Computed values

When hexagonal PbPdLa (space group P-62m, No. 189) is calculated with DFT-PBE, the unit cell volume is 229.3 Å³, the number of formula units Z is 3 and the volume per atom is 25.48 Å³.